{"formula": "tetragonal KMnCrTe2", "sg": "I-4m2", "xc": "r2SCAN", "total magnetic moment [μB/formula unit]": 0.00}
{"formula": "monoclinic MnSbSe2Cl", "sg": "C2/m", "xc": "r2SCAN+rVV10", "total magnetic moment [μB/formula unit]": 0.00}
{"formula": "β-YF3", "xc": "r2SCAN+rVV10", "total magnetic moment [μB/formula unit]": 0.00}
{"formula": "LaPt", "sg": "Pnma", "xc": "r2SCAN", "total magnetic moment [μB/formula unit]": 0.00}
{"formula": "tetragonal Cs3FeO4", "sg": "I4/mmm", "xc": "PBEsol+SOC", "remark": "another spin order may be lower", "total magnetic moment [μB/formula unit]": 4.99}
{"formula": "trigonal Rb3ScV2O8", "sg": "P-3m1", "xc": "r2SCAN", "total magnetic moment [μB/formula unit]": 0.00}
{"formula": "TlCa5Co2(SeO3)8", "sg": "P2/c", "xc": "r2SCAN+U", "remark": "the magnetic order is undecided", "total magnetic moment [μB/formula unit]": 7.00}
{"formula": "orthorhombic Mn2Co3O8", "sg": "Cmce", "xc": "r2SCAN", "remark": "another spin order may be lower", "total magnetic moment [μB/formula unit]": 7.01}
{"formula": "rhombohedral Sb2TeBr", "sg": "R-3m", "xc": "HSEsol", "total magnetic moment [μB/formula unit]": 0.00}
{"formula": "CsBr2Cl", "sg": "Pmc21", "xc": "r2SCAN+rVV10", "total magnetic moment [μB/formula unit]": 0.00}
{"formula": "hexagonal Ce5AgSn3", "sg": "P63/mcm", "xc": "r2SCAN+rVV10", "total magnetic moment [μB/formula unit]": 7.01}
{"formula": "rhombohedral Y2ZnFe3", "sg": "R-3m", "xc": "PBEsol+SOC", "remark": "another spin order may be lower", "total magnetic moment [μB/formula unit]": 3.97}
{"formula": "KFeZr2O6", "sg": "Amm2", "xc": "HSE06", "remark": "not the ground state", "total magnetic moment [μB/formula unit]": 5.0}
{"formula": "tetragonal Hf8CoRhZn2", "sg": "I4/mmm", "xc": "r2SCAN+rVV10", "remark": "another spin order may be lower", "total magnetic moment [μB/formula unit]": 0.94}
{"formula": "half-Heusler ScAgC", "xc": "r2SCAN", "total magnetic moment [μB/formula unit]": 0.00}
{"formula": "monoclinic PbCuF4", "sg": "C2/m", "xc": "PBEsol", "remark": "another spin order may be lower", "total magnetic moment [μB/formula unit]": 1.00}
{"formula": "ThSiSe", "sg": "I4/mmm", "xc": "r2SCAN+rVV10", "total magnetic moment [μB/formula unit]": 0.00}
{"formula": "orthorhombic LaYIr2", "sg": "Pmmn", "xc": "PBE", "total magnetic moment [μB/formula unit]": 0.00}
{"formula": "rhombohedral Cu2NiMoO6", "sg": "R3", "xc": "LDA+U", "remark": "another spin order may be lower", "total magnetic moment [μB/formula unit]": 4.00}
{"formula": "orthorhombic LaScTe6", "sg": "Pmmn", "xc": "r2SCAN+rVV10", "total magnetic moment [μB/formula unit]": 0.00}
{"formula": "Cu3Co", "sg": "P4/mmm", "xc": "PBEsol", "remark": "another spin order may be lower", "total magnetic moment [μB/formula unit]": 1.34}
{"formula": "tetragonal VNi14In", "sg": "P4/mmm", "xc": "r2SCAN", "total magnetic moment [μB/formula unit]": 6.6}
{"formula": "tetragonal Mg2Co5SiB2", "sg": "P4/mbm", "xc": "r2SCAN", "total magnetic moment [μB/formula unit]": 0.00}
{"formula": "trigonal Al2TeO6", "sg": "P312", "xc": "r2SCAN+rVV10", "total magnetic moment [μB/formula unit]": 0.00}
{"formula": "orthorhombic Ca3PtZn2", "sg": "Pnma", "xc": "r2SCAN", "total magnetic moment [μB/formula unit]": 0.00}
{"formula": "TlSe-type TlInSe2", "xc": "r2SCAN", "total magnetic moment [μB/formula unit]": 0.00}
{"formula": "triclinic Li4WO5", "sg": "P-1", "xc": "r2SCAN", "total magnetic moment [μB/formula unit]": 0.00}
{"formula": "monoclinic Nb2Mn3Ga", "sg": "C2", "xc": "r2SCAN", "total magnetic moment [μB/formula unit]": 0.00}
{"formula": "orthorhombic MgB2C", "sg": "Amm2", "xc": "r2SCAN", "total magnetic moment [μB/formula unit]": 0.00}
{"formula": "cubic VPd3", "sg": "Pm-3m", "xc": "LDA", "remark": "other calculations of this phase find no net moment", "total magnetic moment [μB/formula unit]": 1.22}
{"formula": "cubic CaLaSn6", "sg": "Fm-3m", "xc": "r2SCAN", "total magnetic moment [μB/formula unit]": 0.00}
{"formula": "monoclinic Cu6Al19Se32", "sg": "Cm", "xc": "r2SCAN", "remark": "the magnetic order is undecided", "total magnetic moment [μB/formula unit]": 0.05}